DFT results

BiMoN3 (space group Ama2, no. 40) by PBEsol (remark: doubtful: two programs disagree under PBEsol) => refractive index n (λ = 589 nm) 4.183